First-principles data

Task: estimate the r²SCAN+rVV10 result for Rb2IrCl4F2 [C2/m, #12].
Answer: N$_{V}$ (300 K) 1.4e+20 cm^-3, splitting between the top valence band and the next same-spin band 0.30 eV and energy spacing ΔE between the α- and β-spin valence-band tops 0.27 eV

Q: What does r²SCAN+rVV10 give for C$_{20}$H$_{20}$N$_{2}$NiO$_{10}$ [P$\bar{1}$]?
A: The N$_{V}$ (300 K) is 6.2e+20 cm^-3, the splitting between the top valence band and the next same-spin band is 0.08 eV and the energy spacing ΔE between the α- and β-spin valence-band tops is 0.09 eV.

Q: What does r²SCAN+U+rVV10 give for (NH4)2TiF5 [Pnma]?
A: The N$_{V}$ (300 K) is 9.1e+20 cm^-3 and the splitting between the top valence band and the next same-spin band is 0.00 eV.

Task: estimate the r²SCAN+rVV10 result for InGa2NpCl6 [R3].
Answer: N$_{V}$ (300 K) 7.6e+20 cm^-3, splitting between the top valence band and the next same-spin band 0.10 eV and energy spacing ΔE between the α- and β-spin valence-band tops 1.00 eV